{"formula": "6H-SZn", "sg": "P63mc", "case": "at a temperature of 300 K", "xc": "r2SCAN", "frequency below which heat is carried (50%) [cm-1]": 48, "frequency below which heat is carried (90%) [cm-1]": 99}